Computed values

Crystal; Space group; System; Method; Remark; Result
Pt3BaGeSi; Cmcm; -; DFT (r2SCAN); -; "quadrupole coupling size (Ge) 37.5 MHz; highest NQR line (Ge) 6.22 MHz; field gradient Vzz (Si) -3.30 ×10²¹ V/m²; field gradient's asymmetry (Si) 0.06"
BaZrO3; Imma; electrons; HSE06+SOC; -; highest power factor over relaxation time (with a coefficient of at least 100 microvolt per K, 300 K) 12 ×10¹⁰ W/(m K² s)
BaPd6Ag6; Immm; -; DFT (r2SCAN); -; "mean Bader charge (Ba) 1.33 e; mean Bader charge (Pd) -0.28 e; mean Bader charge (Ag) 0.06 e"
Ti6Co5Rh; Immm; -; DFT (r2SCAN); -; "mean Bader basin volume (Ti) 9.9 Å³; mean Bader basin volume (Co) 16.7 Å³; mean Bader basin volume (Rh) 21.0 Å³"
PdAs2; C2/c; -; DFT (r2SCAN); -; "rms displacement at 298 K (Pd, a) 0.094 Å; rms displacement at 298 K (Pd, b) 0.068 Å; rms displacement at 298 K (Pd, c) 0.067 Å; rms displacement at 298 K (As, a) 0.090 Å; rms displacement at 298 K (As, b) 0.069 Å; rms displacement at 298 K (As, c) 0.067 Å"
NpNa5O6; C2/m; -; DFT (r2SCAN); -; theoretical band gap 1.5 eV
NpOS; P4/nmm; -; hybrid DFT (HSE06); doubtful; "density of states within about 0.2 eV of the Fermi level 0.639 states/eV per atom; spin polarisation near the Fermi level 100 %"
InBiBa2Se5; Cmc2_1; -; HSE06+SOC; -; undoped conductivity over relaxation time (900 K) 0.00030 ×10¹⁸ per Ω m s
VCu2AgSe4; P-42m; -; r2SCAN+SOC; The undoped crystal's own electrons and holes change the coefficient by 10 μV/K or more up to 10¹⁹ per cm³ at 900 K, and the second set's often at heavier doping and lower temperature too. Those values hang on the gap, and on giving electrons and holes the same relaxation time. r2SCAN usually makes a gap too narrow. HSE06 gives these bands a gap of 1.59 eV; "undoped conductivity over relaxation time (600 K) 0.0033 ×10¹⁸ per Ω m s; undoped conductivity over relaxation time (900 K) 0.098 ×10¹⁸ per Ω m s"
Pd8GeAs2; C2/m; -; DFT (r2SCAN); -; "elastic constant (C11) 191 GPa; elastic constant (C12) 129 GPa; elastic constant (C13) 124 GPa; elastic constant (C22) 220 GPa; elastic constant (C23) 156 GPa; elastic constant (C33) 207 GPa"
ZnPt4Y2Ge3; P-4m2; -; DFT (r2SCAN); -; volume 18 Å³/atom
film of tetragonal Hf3Te2(001) on tetragonal InBi(001); -; -; r2SCAN+rVV10; -; "work of separation 0.293 J/m²; shortest distance across 3.49 Å; contact potential -0.408 eV"